Simulation summary

r2SCAN run on trigonal Al2 O13 Si2 Ti3 [P312, no. 149] finished: static dielectric constant = 25
r2SCAN run on orthorhombic Ga1 Ni1 Sc1 [Pnma, no. 62] finished: field gradient Vzz (Sc) = -1.35 ×10²¹ V/m², field gradient's asymmetry (Sc) = 0.96, quadrupole coupling size (Sc) = 7.19 MHz, highest NQR line (Sc) = 1.39 MHz, field gradient Vzz (Ni) = 4.68 ×10²¹ V/m², field gradient's asymmetry (Ni) = 0.66
r2SCAN run on V2Co4Ni3 [C2/m] finished: magnetic moment = 0.6 μB/atom
r2SCAN run on Ba2Pt3SnO12 [Cm] finished: mean Bader charge (Ba) = 1.70 e, mean Bader charge (Pt) = 1.91 e, mean Bader charge (Sn) = 2.55 e, mean Bader charge (O) = -0.97 e
HISS+SOC run on rhombohedral Cd1 Hg1 Se2 [R3m, no. 160] finished: calculated smallest direct gap = 0.692 eV
r²SCAN+rVV10 run on Rb2AgInCl6 double perovskite [Fm-3m, no. 225] finished: electron density of states mass = 0.30 m_e, effective density of conduction states at 300 K = 4.1e+18 per cm³, distance to the next conduction band = 3.39 eV, hole mass = 0.79 m_e, hole density of states mass = 5.0 m_e, effective density of valence states at 300 K = 2.8e+20 per cm³
LDA run on trigonal Ca1 Mg6 N6 Sr2 [P-31m, no. 162] (remark: doubtful: it includes the strain energy of another functional's geometry) finished: energy of mixing from SrMg2N2 and CaMg2N2 in the P-3m1 structure = 8.655 meV/atom
r²SCAN+rVV10 run on cubic Cl6 Cs2 Gd1 K1 [Fm-3m, no. 225] finished: field gradient Vzz (Cs) = 0.00 ×10²¹ V/m², field gradient Vzz (K) = 0.00 ×10²¹ V/m², field gradient Vzz (Gd) = 0.00 ×10²¹ V/m², field gradient Vzz (Cl) = 1.61 ×10²¹ V/m², field gradient's asymmetry (Cl) = 0.00, quadrupole coupling size (Cl) = 3.18 MHz
r2SCAN run on rhombohedral B1 Mg1 [R-3m, no. 166] finished: electron phonon coupling lambda = 0.40, three lowest branches share of lambda = 11 %, superconducting temperature = 0.95 K, superconducting temperature anisotropic = 23 K, superconducting temperature by McMillan's formula = 1.2 K, superconducting temperature by Allen and Dynes formula = 1.2 K
r2SCAN run on triclinic Al4 O9 Sr3 [P-1, no. 2] finished: band gap's slope at 300 K (by vibrations at a fixed lattice) = -1.16 meV/K, band gap's zero point shift (by vibrations at a fixed lattice) = -641 meV, band gap's shift at 300 K (by vibrations at a fixed lattice) = -858 meV
r²SCAN+rVV10 run on SiO2(101) [P4_12_12] grown on Nb2O5(100) finished: shortest distance across = 1.63 Å
r²SCAN+rVV10 with HSE06 band edges run on layered monoclinic germanium(IV) selenide, vacancy on the Se sublattice (V_Se), Wyckoff position 4e (0.17, 0.02, 0.19), at the chemical potential limit most favorable to the defect (remark: further charges may be stable) finished: formation energy with Fermi level at valence band top (charge +2) = 0.38 eV, formation energy with Fermi level at valence band top (charge +1) = 1.22 eV, formation energy with Fermi level at valence band top (charge 0) = 0.98 eV, formation energy with Fermi level at valence band top (charge -1) = 2.80 eV, formation energy with Fermi level at valence band top (charge -2) = 4.78 eV
r²SCAN shifted to the HSE06 gap run on orthorhombic Eu1 K2 O15 Ta5 [Pbam, no. 55] finished: refractive index at 589 nm (along a) = 2.14, refractive index at 589 nm (along b) = 2.09, refractive index at 589 nm (along c) = 2.14
r2SCAN run on hexagonal Ba1 Cu2 Ga1 [P6_3/mmc, no. 194] finished: electrons per atom (filled shells, Ba 5p) = 6.0, band centre from the Fermi level (filled shells, Ba 5p) = -14.11 eV, electrons per atom (filled shells, Cu 3d) = 9.8, band centre from the Fermi level (filled shells, Cu 3d) = -3.13 eV, electrons per atom (filled shells, Ga 4s) = 1.4, band centre from the Fermi level (filled shells, Ga 4s) = -6.64 eV
revTPSS run on tetragonal C4 Ge1 Si3 Zr2 [I-4m2, no. 119] finished: density of states within about 0.2 eV of the Fermi level = 0.158 states/eV per atom
r2SCAN run on Ba2Cu3AuSb4 [P-4m2] finished: electrons per atom (filled shells, Ba 5p) = 6.0, band centre from the Fermi level (filled shells, Ba 5p) = -13.63 eV, electrons per atom (filled shells, Cu 3d) = 9.8, band centre from the Fermi level (filled shells, Cu 3d) = -2.96 eV, electrons per atom (filled shells, Au 5d) = 9.7, band centre from the Fermi level (filled shells, Au 5d) = -4.77 eV